DFT results

formula  space group  system  theory  result
barium zincate  P3₁21  Zn 2p3/2 core level  HSE06 hybrid DFT  binding energy from the valence band top 1016.43 eV
yttrium carbodiimide  C2/m  C 1s core level  HSE06 hybrid DFT  binding energy from the valence band top 284.86 eV
ZrV2O7  Pa-3  V 2p3/2 core level  HSE06 hybrid DFT  binding energy from the valence band top 514.10 eV
H-type La2Si2O7  P-1  O 1s core level  HSE06 hybrid DFT  binding energy from the valence band top 527.01 eV
Ba2InNbO6  Fm-3m  In 3d core level, reference: indium, in space group 139  r2SCAN meta-GGA  binding energy from the valence band top 442.46 eV; binding energy shift -1.44 eV; initial state part of the shift -3.14 eV; screening part of the shift 1.70 eV
LaV₃O₉  P2₁/m  V 2p core level, reference: vanadium, in space group 229  r2SCAN meta-GGA  binding energy from the valence band top 514.50 eV; binding energy shift 2.40 eV; initial state part of the shift 0.44 eV; screening part of the shift 1.96 eV
Zn₂TeSe  P4̄m2  Te 3d5/2 core level  HSE06 hybrid DFT  binding energy from the valence band top 568.97 eV
Y₂MoO₆  C2/c  Mo 3d core level, reference: molybdenum, in space group 229  r2SCAN meta-GGA  binding energy from the valence band top 230.92 eV; binding energy shift 3.02 eV; initial state part of the shift 1.35 eV; screening part of the shift 1.67 eV
In7AlP8  F-43m  Al 2p3/2 core level  HSE06 hybrid DFT  binding energy from the valence band top 72.88 eV
tetragonal strontium tungstate  -  W 4f core level, reference: tungsten, in space group 229  r2SCAN meta-GGA  binding energy from the valence band top 32.45 eV; binding energy shift 1.05 eV; initial state part of the shift -1.04 eV; screening part of the shift 2.09 eV
orthorhombic LaInO3  Pnma  La 3d5/2 core level  HSE06 hybrid DFT  binding energy from the valence band top 827.29 eV
Ba₄Zr₃TiO₁₂  P4/mmm  Zr 3d core level, reference: zirconium, in space group 194  r2SCAN meta-GGA  binding energy from the valence band top 179.11 eV; binding energy shift 0.31 eV; initial state part of the shift -1.85 eV; screening part of the shift 2.16 eV
4H-ZnS  P63mc  Zn 2p core level, reference: zinc, in space group 194  r2SCAN meta-GGA  binding energy from the valence band top 1020.97 eV; binding energy shift -0.83 eV; initial state part of the shift -2.08 eV; screening part of the shift 1.26 eV
scheelite calcium tungsten oxide  -  O 1s core level  HSE06 hybrid DFT  binding energy from the valence band top 526.68 eV
Tl3ThBr7  Cm  Tl 4f core level, reference: thallium, in space group 194  r2SCAN meta-GGA  binding energy from the valence band top 117.26 eV; binding energy shift -0.54 eV; initial state part of the shift -2.20 eV; screening part of the shift 1.65 eV
gadolinium scandate  Pnma  Sc 2p3/2 core level  HSE06 hybrid DFT  binding energy from the valence band top 397.33 eV
beta′-molybdic oxide  -  O 1s core level  HSE06 hybrid DFT  binding energy from the valence band top 526.69 eV
AgCu2AsS4  I-42m  Ag 3d5/2 core level  HSE06 hybrid DFT  binding energy from the valence band top 365.33 eV